formula	space group	functional	unit cell volume (Z = 1) [Å³]
Sn8PtIr3	Pm-3m, No. 221	r²SCAN	260.1